Simulation summary

compound  space group  case  functional  remark  result
orthorhombic SrMg$_5$Pd  Cmcm  -  r2SCAN meta-GGA  -  net moment 0.00 μB/atom
triclinic C$_{13}$H$_8$Co$_2$MoO$_7$  P$\bar{1}$  -  r²SCAN+rVV10  -  nearest neighbours (H–C) 1.08 Å; nearest neighbours (C–O) 1.14 Å; nearest neighbours (C–C) 1.41 Å; nearest neighbours (Co–C) 1.74 Å; nearest neighbours (Mo–C) 2.04 Å
tetragonal SrZnCl$_4$  I4$_1$/a  -  r²SCAN+rVV10  -  volume 24.9 Å³/atom
cubic ScCo$_3$C  Pm$\bar{3}$m  dilute-limit V incorporation  r2SCAN meta-GGA  it replaces Co  heat of solution at saturation 0.82 eV; change of volume 3.9 Å³ per solute atom; solute moment 1.0 μB
cubic TiCoRuGa  F$\bar{4}$3m  -  r2SCAN meta-GGA  -  energy of formation -0.60 eV/atom
Ag2SnSe3  Imm2  holes  r²SCAN + SOC  The undoped crystal's own electrons and holes change the coefficient by 10 μV/K or more up to 10²⁰ per cm³ at 300 K, up to 10²⁰ at 600 K and up to 10²⁰ at 900 K, and the second set's often at heavier doping and lower temperature too. Those values, of which some even have their sign reversed, hang on the overlap, and on giving electrons and holes the same relaxation time. r2SCAN can close a real gap  Seebeck coefficient at 300 K (doping 1e+18 per cm³) 4 μV/K; Seebeck coefficient at 300 K (doping 1e+19 per cm³) 32 μV/K; Seebeck coefficient at 300 K (doping 1e+20 per cm³) 117 μV/K; Seebeck coefficient at 300 K (doping 1e+21 per cm³) 21 μV/K
orthorhombic Ti$_3$Nb$_3$B$_4$  Amm2  -  r2SCAN meta-GGA  -  shear modulus 148 GPa; Young's modulus 361 GPa; Poisson ratio 0.22; density 6.36 g/cm³; hydrostatic bulk modulus 214 GPa; universal anisotropy index 0.11
In3CrF6  R-3  -  r²SCAN+U  -  elastic constant (C11) 47.4 GPa; elastic constant (C12) 17.8 GPa; elastic constant (C13) 13.8 GPa; elastic constant (C33) 42.1 GPa; elastic constant (C44) 4.7 GPa; elastic constant (C14) 1.7 GPa
hexagonal SnTa$_3$Te$_6$  P6$_3$/mcm  -  r²SCAN+rVV10  -  mean Bader charge (Sn) 0.76 e; mean Bader charge (Ta) 1.22 e; mean Bader charge (Te) -0.74 e
orthorhombic BaMgO$_2$  Cmcm  -  r2SCAN meta-GGA  -  mean phonon frequency (Ba) 104 cm-1; mean phonon frequency (Mg) 365 cm-1; mean phonon frequency (O) 347 cm-1
cubic CaMo$_2$O$_4$  Fd$\bar{3}$m  -  Boltzmann equation in r²SCAN+U  -  mean width of the phonons, as a share of their frequency, in r2SCAN+U at 300 K 0.8 %
monoclinic BaPd$_2$As$_2$  P2$_1$/m  -  r2SCAN meta-GGA  -  states at the Fermi level 0.54 per eV per atom
monoclinic CaBO$_2$(OH)  P2$_1$/c  -  r2SCAN meta-GGA  -  elastic constant (C44) 56.4 GPa; elastic constant (C55) 37.7 GPa; elastic constant (C66) 29.4 GPa; elastic constant (C15) 2.2 GPa; elastic constant (C25) 0.1 GPa; elastic constant (C35) 33.6 GPa
monoclinic C$_6$H$_8$As$_2$  P2$_1$/c  pressure: 8 GPa  rVV10  -  volume 8.3 Å³/atom
Na2AgBi3ZrS8  C2/m  -  r2SCAN meta-GGA  -  volume 24.2 Å³/atom
Ti3ZnO  Cmcm  -  the RPA on formation and cohesion (on r²SCAN's orbitals)  from hcp Ti  formation energy by the RPA -1.24 eV per atom